Simulation summary

DFT-r2SCAN predicts that LiAlSi2N4 [Pc] has a magnetic moment of 0.00 μB/formula unit. r²SCAN+rVV10 predicts that ZrPdF8 [Pmn21, no. 31] has a magnetic moment of 0.00 μB/formula unit. r²SCAN+rVV10 gives BiSc2Te [P-6m2, no. 187] a magnetic moment of 0.00 μB/formula unit. r²SCAN+rVV10 gives Fr2Cl13 [P-1, no. 2] a magnetic moment of 0.00 μB/formula unit. DFT-PBE predicts that GaY [I41/amd, no. 141] has a magnetic moment of 0.00 μB/formula unit. DFT-r2SCAN gives GeTa4O12 [I-4, no. 82] a magnetic moment of 0.00 μB/formula unit. LDA+U gives CrSBr [Pmmn, no. 59] a magnetic moment of 3.0 μB/formula unit. r²SCAN+rVV10 predicts that FeSBr [Pca21, no. 29] has a magnetic moment of 0.00 μB/formula unit. OFR2 gives Rh2Ni [Immm, no. 71] a magnetic moment of 0.00 μB/formula unit. r²SCAN+U+rVV10 predicts that CrAg3Cl7 [Cm, no. 8] has a magnetic moment of 2.66 μB/formula unit. DFT-PBE gives Pd3Fe5B [P-62m, no. 189] a magnetic moment of 0.00 μB/formula unit. rev-vdW-DF2 gives TlSbTe2 [R-3m, no. 166] a magnetic moment of 0.00 μB/formula unit. DFT-r2SCAN gives TlBa2Nb3O10 [Amm2] a magnetic moment of 0.00 μB/formula unit. DFT-r2SCAN gives MgCu2Be3 [P6/mmm] a magnetic moment of 0.00 μB/formula unit. DFT-r2SCAN predicts that AlPO3 [R3] has a magnetic moment of 0.00 μB/formula unit. rMS-RPBEl gives SrNi4O8 [R-3m] (remark: other calculations of this phase find no net moment) a magnetic moment of 1.91 μB/formula unit. r²SCAN+U gives MoSnScO6 [P42nm, no. 102] a magnetic moment of 0.00 μB/formula unit. r²SCAN+rVV10 predicts that CoYC [P42/mmc, no. 131] has a magnetic moment of 0.00 μB/formula unit. DFT-PBEsol predicts that Co2PtTi [P21/m, no. 11] (remark: another spin order may be lower) has a magnetic moment of 1.8 μB/formula unit. DFT-r2SCAN gives OsWTa2 [Fm-3m, no. 225] a magnetic moment of 0.00 μB/formula unit. DFT-r2SCAN gives Ga2Ti3 [P4/mbm, no. 127] a magnetic moment of 0.00 μB/formula unit. DFT-r2SCAN gives HfLuLi2N3 [R3m, no. 160] a magnetic moment of 0.00 μB/formula unit. WC predicts that PbVO2H [P4/mmm] (remark: not the ground state) has a magnetic moment of 1.69 μB/formula unit. r²SCANh gives Al15MnZn8O32 [C2/m, no. 12] (remark: the magnetic order is undecided) a magnetic moment of 4.00 μB/formula unit. HSEsol predicts that CuSO4 [P-42c, no. 112] (remark: other calculations of this phase find no net moment) has a magnetic moment of 1.00 μB/formula unit. DFT (LDA) predicts that BaRhAsO6 [P312] (remark: doubtful: the cell isn't fully relaxed; other calculations of this phase find no net moment) has a magnetic moment of 1.98 μB/formula unit. DFT-r2SCAN gives Pt4CoNi3Ga4 [P-1] (remark: another spin order may be lower) a magnetic moment of 2.13 μB/formula unit. DFT (LDA) predicts that Ti2NiMn3O8 [R-3m, no. 166] (remark: not the ground state) has a magnetic moment of 14.50 μB/formula unit. r²SCAN0 predicts that Ca2Cs3Br7 [I4/mmm, no. 139] has a magnetic moment of 0.00 μB/formula unit. rev-vdW-DF2 gives Sn2FeMn5 [Amm2, no. 38] (remark: another spin order may be lower) a magnetic moment of 10.27 μB/formula unit. DFT-r2SCAN predicts that Zr6Pd16Si7 [Fm-3m] has a magnetic moment of 0.00 μB/formula unit. DFT-r2SCAN predicts that PtCo6Rh [P4/mmm, no. 123] has a magnetic moment of 12.88 μB/formula unit.